Computed values

r2SCAN meta-GGA gives tetragonal rubidium potassium osmium oxide (RbK2OsO4) [I-4m2] a hole effective mass in the ab plane of 24 m_e and an effective mass of holes in the c direction of 16 m_e.
HSE06 hybrid DFT gives Sr2CuO3 [Immm] a lowest zone-center optical phonon frequency (negative if imaginary) of 116.9 cm-1.
DFT (PBEsol) predicts that orthorhombic cesium lutetium indium fluoride (CsLuInF7) [Amm2] (remark: doubtful) has a hole effective mass (harmonic mean over directions) of 5.563 m_e.
r2SCAN meta-GGA predicts that monoclinic calcium tantalum oxide (CaTa4O8) [Cm] has a G of 116 GPa, a Young's modulus of 290 GPa, a Poisson ratio of 0.25, a crystallographic density Dx of 9.35 g/cc, a bulk modulus under hydrostatic loading of 194 GPa and a universal elastic anisotropy (AU) of 0.13.
AM05 predicts that trigonal intermetallic MnNi3Ga2 [P-3m1] (+1.5% biaxial (0001) strain at constant perpendicular cell length) has a net magnetic moment μ of 0.7 Bohr magnetons per atom.
r²SCAN+rVV10 predicts that monoclinic NbTeF2 [C2/m] (remark: the magnetic order is undecided) has a maximum local moment m_max of 0.07 μ_B, a spontaneous magnetization of 0.02 T and an absolute DOS spin polarization at EF of 18 %.
DFT (PBEsol) predicts that hexagonal platinum bismuth antimonide (Pt2BiSb) [P-6m2] has an electronic DOS in a window of about ±0.4 eV centered on the Fermi energy of 0.491 states/eV per atom.
r2SCAN meta-GGA gives monoclinic barium scandium fluoride (BaSc2F8) [C2] (remark: signs depend on the cell's orientation) a lattice-mediated part of the Pockels coefficient r43 of 2.16 pm/V, a lattice-mediated part of the Pockels coefficient r22 of -1.95 pm/V, a lattice-mediated part of the Pockels coefficient r41 of -1.06 pm/V, a lattice-mediated part of the Pockels coefficient r32 of 0.86 pm/V, a lattice-mediated part of the Pockels coefficient r52 of -0.51 pm/V and a lattice-mediated part of the Pockels coefficient r12 of 0.59 pm/V.